Q: What does r2SCAN give for the (001) surface of tetragonal GdNbO4 (2 O termination above GdNb)?
A: The occupied surface-state energy referenced to the valence band top is 0.21 eV and the isotropic surface stress f (tensile positive) is 1.6 N/m.

Q: What does r2SCAN+U give for the (11-20) surface of Zn4CoO5 (P3m1) (ending in Zn4CoO5 over Zn4CoO5, pattern: 1 of 2 that end so)?
A: The occupied surface-state energy referenced to the valence band top is 0.22 eV and the isotropic surface stress f (tensile positive) is -0.6 N/m.

Task: estimate the r2SCAN result for the (11-1) surface of ordered Hg0.5Cd0.5O (C2/m) (O termination above HgCd).
Answer: occupied surface-state energy referenced to the valence band top 0.20 eV and isotropic surface stress f (tensile positive) 0.5 N/m

Q: What does r2SCAN+U give for the (100) surface of GeVO4 (I41md) (O termination above GeVO2)?
A: The occupied surface-state energy referenced to the valence band top is 0.91 eV and the isotropic surface stress f (tensile positive) is 2.4 N/m.

Task: estimate the r2SCAN+U result for the (01-12) surface of Ba2La2CoTe2O12 (R-3) (LaO termination above O).
Answer: occupied surface-state energy referenced to the valence band top 0.36 eV, E_CBM − ESS (lowest unoccupied surface state) 0.19 eV and isotropic surface stress f (tensile positive) 0.3 N/m

Q: What does r2SCAN give for the (10-1) surface of beta-Sr2SiO4 (P21/c) (2 O termination above O)?
A: The occupied surface-state energy referenced to the valence band top is 0.20 eV, the E_CBM − ESS (lowest unoccupied surface state) is 1.18 eV and the isotropic surface stress f (tensile positive) is -0.3 N/m.

Q: What does r2SCAN give for the (11-1) surface of PrAl3(BO3)4 (C2/c) (ending in 2 O over O, Al, O and B3O2) (remark: 4f levels left out)?
A: The occupied surface-state energy referenced to the valence band top is 0.64 eV and the isotropic surface stress f (tensile positive) is 2.8 N/m.

Q: What does r2SCAN give for the (110) surface of ordered ZnSn0.5Ge0.5N2 (Pmn21) (Sn termination above N)?
A: The occupied surface-state energy referenced to the valence band top is 0.15 eV, the E_CBM − ESS (lowest unoccupied surface state) is 0.19 eV and the isotropic surface stress f (tensile positive) is -0.5 N/m.

Q: What does r2SCAN+rVV10 give for the (100) surface of BaLa2Te4 (Cmcm) (BaLa2Te4 termination above BaLa2Te4)?
A: The occupied surface-state energy referenced to the valence band top is 0.15 eV and the isotropic surface stress f (tensile positive) is 0.3 N/m.

Task: estimate the r2SCAN result for the (110) surface of CdAl4O7 (C2/c) (ending in O over Al).
Answer: occupied surface-state energy referenced to the valence band top 0.55 eV, E_CBM − ESS (lowest unoccupied surface state) 0.21 eV and isotropic surface stress f (tensile positive) 0.2 N/m

Q: What does r2SCAN give for the (111) surface of CaRuO4 (Pbcn) (ending in half a plane of O over O, half a plane of O and 2 O)?
A: The occupied surface-state energy referenced to the valence band top is 0.38 eV and the isotropic surface stress f (tensile positive) is 1.2 N/m.

Q: What does r2SCAN+rVV10 give for the (001) surface of C2H4LiO5P (P21/c) (ending in H over LiO)?
A: The occupied surface-state energy referenced to the valence band top is 0.11 eV and the isotropic surface stress f (tensile positive) is 0.7 N/m.

Q: What does r2SCAN give for the (110) surface of CdSO4 (Cmcm) (O termination above S and 2 O)?
A: The occupied surface-state energy referenced to the valence band top is 1.09 eV and the isotropic surface stress f (tensile positive) is 0.0 N/m.

Q: What does r2SCAN+rVV10 give for the (011) surface of K2Na(CO3)(HCO3)·2H2O (Pnma) (OH termination above H)?
A: The occupied surface-state energy referenced to the valence band top is 0.44 eV and the isotropic surface stress f (tensile positive) is 0.1 N/m.

Q: What does r2SCAN give for the (010) surface of IrSiTe (P21/c) (Si termination above Te)?
A: The occupied surface-state energy referenced to the valence band top is 0.35 eV, the E_CBM − ESS (lowest unoccupied surface state) is 0.37 eV and the isotropic surface stress f (tensile positive) is 0.0 N/m.

Q: What does r2SCAN+U give for the (100) surface of TiGeVO6 (P42nm) (3 O termination above TiGeV)?
A: The occupied surface-state energy referenced to the valence band top is 0.78 eV and the isotropic surface stress f (tensile positive) is 1.0 N/m.

Task: estimate the r2SCAN result for the (010) surface of SrSiO3 (P212121) (O termination above O).
Answer: occupied surface-state energy referenced to the valence band top 1.68 eV, E_CBM − ESS (lowest unoccupied surface state) 0.64 eV and isotropic surface stress f (tensile positive) -0.5 N/m

Task: estimate the r2SCAN+rVV10 result for the (101) surface of ZnBeTe2 (I-42d) (ending in half a plane of Te over Zn).
Answer: occupied surface-state energy referenced to the valence band top 0.64 eV, E_CBM − ESS (lowest unoccupied surface state) 0.25 eV and isotropic surface stress f (tensile positive) 0.1 N/m

Q: What does r2SCAN+rVV10 give for the (110) surface of Ba7B4S13 (C2/c) (half a plane of Ba2S2 termination above S)?
A: The occupied surface-state energy referenced to the valence band top is 0.84 eV and the isotropic surface stress f (tensile positive) is -0.1 N/m.

Q: What does r2SCAN give for the (101) surface of rutile SnO2 (P42/mnm) (ending in O over Sn)?
A: The occupied surface-state energy referenced to the valence band top is 0.27 eV, the E_CBM − ESS (lowest unoccupied surface state) is 0.17 eV and the isotropic surface stress f (tensile positive) is 2.9 N/m.

Task: estimate the r2SCAN result for the (001) surface of K2ZrSi3O9·H2O (P212121) (H termination above H, O, half a plane of O, Si, half a plane of O, KO and KO).
Answer: occupied surface-state energy referenced to the valence band top 1.89 eV, E_CBM − ESS (lowest unoccupied surface state) 0.24 eV and isotropic surface stress f (tensile positive) 0.3 N/m

Q: What does r2SCAN give for the (20-1) surface of Ba2Pd(PO4)2 (C2/m) (Ba termination above O)?
A: The occupied surface-state energy referenced to the valence band top is 0.18 eV and the isotropic surface stress f (tensile positive) is -0.2 N/m.